DFT results

| crystal | symmetry | case | functional | mean density of states in a window of roughly ±0.4 eV centred on EF [states/eV per atom] |
|---|---|---|---|---|
| Sc₃C₂Sb | P6₃/mmc, #194 | neutral antimony antisite on the scandium site (3-fold site), 36-atom cell | PBEsol | 0.420 |
| MgPt₃ | Cmmm, #65 | silver-on-platinum substitution (next to 4 Mg and 8 Pt), 4.17% Ag | HSE06 | 0.494 |